compound; symmetry; method; result
CaCP2; R-3m; LDA; "cell volume V (hexagonal axes) 303.5 Å³; number of formula units Z 3"
HfNb4C5; I4/mmm; PBEsol; cell volume V (20 atoms) 224.6 Å³
InNi2Sn; P4/mmm, No. 123; LDA; "conventional cell volume 58.90 Å³; number of formula units Z 1"
ordered Na1.75Li0.25S; P-43m, No. 215; PET-OMAD-S (machine-learned potential); "unit cell volume 264.6 Å³; number of atoms in the cell 12"
Ti3SiC; Pm-3m; SevenNet-l3i5 (machine-learned potential); volume of the conventional unit cell (5 atoms) 69.89 Å³
V5Cr; P4/mmm; r2SCAN+rVV10; "volume of the conventional unit cell 76.76 Å³; number of atoms in the cell 6"
rutile ZnF2; P42/mnm; PET-OMat (a learned potential that was trained on PBE), at its own relaxed structure and not DFT's; unit cell volume (Z = 2) 73.38 Å³
Co2Si3; P-3m1; r2SCAN; "unit cell volume 57.80 Å³; number of formula units Z 1"
Ho3MnSe6; Cmc21; PBE; "unit-cell volume 1034 Å³; number of formula units Z 4"
NaHSe; Cc; r2SCAN; "conventional cell volume 299.3 Å³; number of atoms in the cell 12"
TiMo3; Fm-3m, No. 225; PBEsol; "volume of the unit cell 243.6 Å³; number of formula units Z 4"
Sr2Sb2O2S3; C2/c, No. 15; r2SCAN+rVV10; "unit cell volume 792.4 Å³; number of atoms in the cell 36; volume per atom 22.01 Å³"
Heusler Co2FeGe; Fm-3m, No. 225; rev-vdW-DF2; volume of the conventional unit cell (Z = 4) 184.8 Å³
Pb3Hg2S5; C2/m, No. 12; r2SCAN; "cell volume V (Z = 2) 488.8 Å³; volume per atom 24.44 Å³"
Al6NP3As2; Pm, No. 6; r2SCAN; "unit cell volume 229.7 Å³; number of formula units Z 1"
CsBr2F; P4/mmm, No. 123; r2SCAN+rVV10; "volume of the unit cell 128.6 Å³; number of atoms in the cell 4"
Al2S3; R-3m, No. 166; r2SCAN+D4; "unit cell volume (hexagonal axes) 276.8 Å³; number of atoms in the cell 15"
NbAlN2; P3m1, No. 156; HSE06; unit cell volume (4 atoms) 47.44 Å³
B2 RuHf; Pm-3m; LDA; cell volume (2 atoms) 32.18 Å³
Zr5FeSn3; P63/mcm; r2SCAN; cell volume V (Z = 2) 382.0 Å³
CaPd3Ga2; P6/mmm, No. 191; r2SCAN; "volume of the conventional unit cell 106.7 Å³; number of formula units Z 1"
Ba2ZrTiO6; Amm2, No. 38; PBE; unit-cell volume (20 atoms) 292.5 Å³
CoIr2Si6; P-3m1; PBE; "cell volume 132.4 Å³; number of atoms in the cell 9; volume per atom 14.71 Å³"
SrNb2Au2; I4/mmm, No. 139; vdW-DF3-opt2; "cell volume V (Z = 2) 218.4 Å³; volume per atom 21.84 Å³"
MgRu3Os3Al2Si7; P-1; r2SCAN+rVV10; "unit cell volume 449.0 Å³; number of atoms in the cell 32"
ZrAl; P4/mmm, No. 123; PBE; "volume of the conventional unit cell 38.64 Å³; number of atoms in the cell 2; volume per atom 19.32 Å³"
Hf5ZrGa2N2; Amm2, No. 38; r2SCAN+SOC; "volume of the unit cell (20 atoms) 328.5 Å³; volume per atom 16.42 Å³"
SiGe; P21/m; PBE; "unit-cell volume (8 atoms) 176.7 Å³; volume per atom 22.08 Å³"
Li3Pd2Cu; P-3m1, No. 164; r2SCAN; "unit cell volume 81.12 Å³; number of formula units Z 1"
MoSTe; R3m; LDA; unit cell volume (hexagonal axes, Z = 3) 179.2 Å³
Ti2NiZn; P4/mmm, No. 123; PBEsol; volume of the unit cell (Z = 1) 56.05 Å³
RuN2; Pnnm, No. 58; LDA; "cell volume 51.29 Å³; number of atoms in the cell 6"